Calculated properties

CsH4I3 (C2/m)
functional: r2SCAN
r2SCAN E_g w/o SOC: 1.82 eV

Rb3CaSn2Br9 (P-3m1)
functional: r2SCAN
r2SCAN E_g w/o SOC: 2.27 eV

LiBaSbSe3 (Pbam)
functional: r2SCAN
r2SCAN E_g w/o SOC: 1.80 eV

Rb2(H6TeO6)(SO4) (P2_1/c)
functional: r2SCAN
r2SCAN E_g w/o SOC: 4.27 eV

TlY2F7 (Cmmm)
functional: r2SCAN
r2SCAN E_g w/o SOC: 5.82 eV